According to PBEsol+DMFT, TiSnSe2Te2 (P3m1) has a linear specific heat coefficient γ of 4.350 mJ/(mol K²).
According to PBEsol+DMFT, RuWNbTi (Pmmm) has a linear specific heat coefficient γ of 6.080 mJ/(mol K²).
According to PBEsol+DMFT, VSe4 (P4/mcc) (with the lattice vectors of NbSe4) has a linear specific heat coefficient γ of 6.210 mJ/(mol K²).
According to PBEsol+DMFT, MnHfC (P-62m) has a linear specific heat coefficient γ of 5.028 mJ/(mol K²).